Calculated properties

Calculations on Si migration by the interstitial mechanism in Y2AlSi2 (Immm) (path: the easiest that leads in all three directions) with r2SCAN on a learned potential's paths yield a migration energy for three-dimensional diffusion of 1.66 eV.

With r2SCAN on a learned potential's paths, we obtain for barium vacancy hopping in orthorhombic barium orthosilicate (ion charge: 2, path: the easiest that leads in all three directions) a migration energy for three-dimensional diffusion of 1.90 eV.